Calculated properties

Li2Ca2Si2O7 in P6122 by DFT-r2SCAN => Cv (T = 50 K) 23 J/(mol K), Cv (T = 100 K) 79 J/(mol K), Cv (T = 200 K) 169 J/(mol K), Cv (T = 298 K) 222 J/(mol K), Cv (T = 600 K) 289 J/(mol K), Cv (T = 1000 K) 309 J/(mol K)
Ag2TeCl6 in R-3 by r2SCAN+rVV10 => Cv (T = 50 K) 103.5 J/(mol K), Cv (T = 100 K) 165.6 J/(mol K), Cv (T = 200 K) 205.2 J/(mol K), Cv (T = 298 K) 215.1 J/(mol K), Cv (T = 600 K) 222.3 J/(mol K), Cv (T = 1000 K) 223.2 J/(mol K)
Ba7Bi(BO3)6 in R-3 by DFT-r2SCAN => Cv (T = 50 K) 163 J/(mol K), Cv (T = 100 K) 326 J/(mol K), Cv (T = 200 K) 480 J/(mol K), Cv (T = 298 K) 566 J/(mol K), Cv (T = 600 K) 701 J/(mol K), Cv (T = 1000 K) 758 J/(mol K)
EuIrGe2 in Cmcm by DFT-r2SCAN => Cv (T = 50 K) 42.4 J/(mol K), Cv (T = 100 K) 73.6 J/(mol K), Cv (T = 200 K) 91.2 J/(mol K), Cv (T = 298 K) 96.0 J/(mol K), Cv (T = 600 K) 98.8 J/(mol K), Cv (T = 1000 K) 99.6 J/(mol K)
LiAsF6·H2O in Imma by DFT-r2SCAN => Cv (T = 50 K) 40 J/(mol K), Cv (T = 100 K) 84 J/(mol K), Cv (T = 200 K) 152 J/(mol K), Cv (T = 298 K) 190 J/(mol K), Cv (T = 600 K) 233 J/(mol K), Cv (T = 1000 K) 250 J/(mol K)
Ag2ZnSiS4 in Pmn21 by DFT-r2SCAN => Cv (T = 50 K) 60.8 J/(mol K), Cv (T = 100 K) 108.0 J/(mol K), Cv (T = 200 K) 157.6 J/(mol K), Cv (T = 298 K) 177.6 J/(mol K), Cv (T = 600 K) 193.6 J/(mol K), Cv (T = 1000 K) 197.6 J/(mol K)
Ag3NbTe4 in P-43m by r2SCAN+rVV10 => Cv (T = 50 K) 93.6 J/(mol K), Cv (T = 100 K) 152.8 J/(mol K), Cv (T = 200 K) 184.8 J/(mol K), Cv (T = 298 K) 192.8 J/(mol K), Cv (T = 600 K) 197.6 J/(mol K), Cv (T = 1000 K) 199.2 J/(mol K)
Cs4BiSbCl12 in I41/amd by r2SCAN+rVV10 => Cv (T = 50 K) 214 J/(mol K), Cv (T = 100 K) 333 J/(mol K), Cv (T = 200 K) 409 J/(mol K), Cv (T = 298 K) 430 J/(mol K), Cv (T = 600 K) 445 J/(mol K), Cv (T = 1000 K) 446 J/(mol K)
cadmium silicon diphosphide chalcopyrite (CdSiP2) by DFT-r2SCAN => Cv (T = 50 K) 21.2 J/(mol K), Cv (T = 100 K) 43.2 J/(mol K), Cv (T = 200 K) 72.4 J/(mol K), Cv (T = 298 K) 84.8 J/(mol K), Cv (T = 600 K) 95.6 J/(mol K), Cv (T = 1000 K) 98.4 J/(mol K)
trirutile zinc antimonate (ZnSb2O6) by DFT-r2SCAN => Cv (T = 50 K) 18.9 J/(mol K), Cv (T = 100 K) 62.1 J/(mol K), Cv (T = 200 K) 126.9 J/(mol K), Cv (T = 298 K) 164.7 J/(mol K), Cv (T = 600 K) 205.2 J/(mol K), Cv (T = 1000 K) 216.9 J/(mol K)
CaAg in Cmcm by DFT-r2SCAN => Cv (T = 50 K) 24.0 J/(mol K), Cv (T = 100 K) 40.0 J/(mol K), Cv (T = 200 K) 47.0 J/(mol K), Cv (T = 298 K) 48.6 J/(mol K), Cv (T = 600 K) 49.6 J/(mol K), Cv (T = 1000 K) 49.8 J/(mol K)
AuF3 in R-3c by DFT-r2SCAN => Cv (T = 50 K) 26.8 J/(mol K), Cv (T = 100 K) 55.6 J/(mol K), Cv (T = 200 K) 80.4 J/(mol K), Cv (T = 298 K) 89.6 J/(mol K), Cv (T = 600 K) 96.8 J/(mol K), Cv (T = 1000 K) 98.8 J/(mol K); vs experiment: AuF3 (P6122): heat capacity = 21.82 cal/(mol K) (298 K)
AgMgCr4Se8 in F-43m by DFT-r2SCAN => Cv (T = 50 K) 98 J/(mol K), Cv (T = 100 K) 217 J/(mol K), Cv (T = 200 K) 304 J/(mol K), Cv (T = 298 K) 328 J/(mol K), Cv (T = 600 K) 343 J/(mol K), Cv (T = 1000 K) 347 J/(mol K)
Al8SbAs7 in F-43m by DFT-r2SCAN => Cv (T = 50 K) 83 J/(mol K), Cv (T = 100 K) 187 J/(mol K), Cv (T = 200 K) 309 J/(mol K), Cv (T = 298 K) 352 J/(mol K), Cv (T = 600 K) 387 J/(mol K), Cv (T = 1000 K) 395 J/(mol K)
Ag2Cu2TiS4 in I-42m by DFT-r2SCAN => Cv (T = 50 K) 71.1 J/(mol K), Cv (T = 100 K) 130.5 J/(mol K), Cv (T = 200 K) 185.4 J/(mol K), Cv (T = 298 K) 204.3 J/(mol K), Cv (T = 600 K) 218.7 J/(mol K), Cv (T = 1000 K) 222.3 J/(mol K)
InAsO4·H2O in P-1 by DFT-r2SCAN => Cv (T = 50 K) 24.3 J/(mol K), Cv (T = 100 K) 61.2 J/(mol K), Cv (T = 200 K) 111.6 J/(mol K), Cv (T = 298 K) 142.2 J/(mol K), Cv (T = 600 K) 182.7 J/(mol K), Cv (T = 1000 K) 199.8 J/(mol K)
HfNH in F-43m by DFT-r2SCAN => Cv (T = 50 K) 9.3 J/(mol K), Cv (T = 100 K) 19.5 J/(mol K), Cv (T = 200 K) 32.7 J/(mol K), Cv (T = 298 K) 42.0 J/(mol K), Cv (T = 600 K) 59.7 J/(mol K), Cv (T = 1000 K) 68.1 J/(mol K)
CuInF6 in R-3 by DFT-r2SCAN => Cv (T = 50 K) 29.6 J/(mol K), Cv (T = 100 K) 78.4 J/(mol K), Cv (T = 200 K) 138.4 J/(mol K), Cv (T = 298 K) 165.6 J/(mol K), Cv (T = 600 K) 189.6 J/(mol K), Cv (T = 1000 K) 196.0 J/(mol K)
Ca3Ni7B2 in R-3m by DFT-r2SCAN => Cv (T = 50 K) 47 J/(mol K), Cv (T = 100 K) 145 J/(mol K), Cv (T = 200 K) 229 J/(mol K), Cv (T = 298 K) 262 J/(mol K), Cv (T = 600 K) 288 J/(mol K), Cv (T = 1000 K) 295 J/(mol K)
Hf7TiO16 in P-1 by DFT-r2SCAN => Cv (T = 50 K) 62 J/(mol K), Cv (T = 100 K) 175 J/(mol K), Cv (T = 200 K) 350 J/(mol K), Cv (T = 298 K) 449 J/(mol K), Cv (T = 600 K) 552 J/(mol K), Cv (T = 1000 K) 581 J/(mol K)
manganese silicon nitride (MnSiN2) in Pna21 by DFT-r2SCAN => Cv (T = 50 K) 6.4 J/(mol K), Cv (T = 100 K) 21.2 J/(mol K), Cv (T = 200 K) 46.4 J/(mol K), Cv (T = 298 K) 64.0 J/(mol K), Cv (T = 600 K) 87.2 J/(mol K), Cv (T = 1000 K) 94.8 J/(mol K)
dipotassium hexafluororhenate (K2ReF6) in P-3m1 by DFT-r2SCAN => Cv (T = 50 K) 63.0 J/(mol K), Cv (T = 100 K) 121.5 J/(mol K), Cv (T = 200 K) 171.9 J/(mol K), Cv (T = 298 K) 194.4 J/(mol K), Cv (T = 600 K) 216.0 J/(mol K), Cv (T = 1000 K) 221.4 J/(mol K)
NiPt2O6 in P-31m by r2SCAN+U => Cv (T = 50 K) 21.6 J/(mol K), Cv (T = 100 K) 61.2 J/(mol K), Cv (T = 200 K) 125.1 J/(mol K), Cv (T = 298 K) 164.7 J/(mol K), Cv (T = 600 K) 206.1 J/(mol K), Cv (T = 1000 K) 217.8 J/(mol K)
Sc2VO5 in P1 by r2SCAN+U => Cv (T = 50 K) 12.8 J/(mol K), Cv (T = 100 K) 49.6 J/(mol K), Cv (T = 200 K) 113.6 J/(mol K), Cv (T = 298 K) 148.0 J/(mol K), Cv (T = 600 K) 183.2 J/(mol K), Cv (T = 1000 K) 193.6 J/(mol K)